## Li3 Np1 Se6 V2 [P-1, triclinic]
DFT-r2SCAN results
net spin moment: 0.7 μ_B/atom

## C1 Cu1 N1 Te1 [R3m, rhombohedral]
PET-OMAD-S (machine-learned potential) results
single-crystal elastic constant C44: 6.33 GPa
ν (Hill average): 0.359
vL (polycrystal): 3.876 km/s
shear sound speed (polycrystalline): 1.816 km/s
elastic-constant Debye temperature TD: 214.3 K

## ZrMnTe4 [P-3m1]
DFT-HSE06 results
largest atomic spin magnetic moment: 3.970 Bohr magnetons

## Al1 O4 W1 [C2/m, monoclinic], Fe_Al, sublattice concentration 1/8
PBEsol+DMFT results
largest long-lived d-shell local moment in the paramagnetic state: 4.557 Bohr magnetons
largest instantaneous d-electron local moment: 4.607 Bohr magnetons

## Ag1 Ba1 Pd1 Sb2 [P4/nmm, tetragonal]
r2SCAN+rVV10 results
Pd quadrupolar coupling constant CQ (absolute value): 16.3 MHz
highest NQR transition frequency for Pd: 4.89 MHz
Vzz at the Ag nucleus: -2.10 ×10²¹ V/m²
EFG asymmetry parameter η at the Ag site: 0.00

## FeCoSi [P-62m]
DFT-r2SCAN results
single-crystal elastic constant C11: 333 GPa
single-crystal elastic constant C12: 128 GPa
single-crystal elastic constant C13: 163 GPa
single-crystal elastic constant C33: 264 GPa
single-crystal elastic constant C44: 136 GPa

## Ba1 Ga1 O7 Y1 Zn3 [P6_3mc, hexagonal]
DFT-HSE06 results
calculated minimum direct energy gap: 4.02 eV
calculated band-gap energy (incl. SOC): 4.01 eV

## Ni4 P4 U3 [Immm, orthorhombic]
DFT-r2SCAN results
DOS at the Fermi level: 0.90 per eV per atom